Computed values

We ran r2SCAN meta-GGA on the 193Ir Mössbauer spectrum of orthorhombic Cr₅Ir₆Si (Immm) and found that its mean isomer shift against Ir metal is 0.66 mm/s. We ran r2SCAN meta-GGA on the 193Ir Mössbauer spectrum of triclinic Ni₂Ru₃Ir₆ (P1̄) and found that its mean isomer shift against Ir metal is 0.64 mm/s. When the 193Ir Mössbauer spectrum of orthorhombic TiIr₄Ga₃ (Pmma) is calculated with r2SCAN meta-GGA, the mean isomer shift against Ir metal is -0.56 mm/s.